crystal; space group; theory; result
Ni2Ge; P63/mmc; MS-PBEl; "unit cell volume 68.74 Å³; number of atoms in the cell 6"
AgInS2; R-3m; DFT (PBEsol); "unit cell volume (hexagonal axes) 229.9 Å³; number of formula units Z 3"
1T-PtS2; -; optB88-vdW; "unit cell volume 56.94 Å³; number of atoms in the cell 3"
PdS; P63/mmc; PET-OMAD-S (machine-learned potential); "unit cell volume 62.58 Å³; number of formula units Z 2"
Mg3AlGaSe6; R3m; MACE-MPA-0 (machine-learned potential); "unit cell volume (hexagonal axes) 836.0 Å³; number of atoms in the cell 33; volume per atom 25.33 Å³"
RbOs2Se6; Fd-3m; DFT (PBE); unit cell volume (Z = 8) 2056 Å³
Pb2CdBr6; P-31m; r²SCAN+rVV10; "unit cell volume 300.2 Å³; number of formula units Z 1"
Nb3Zr2W3; Immm; DFT (PBEsol); "unit cell volume 281.6 Å³; number of formula units Z 2"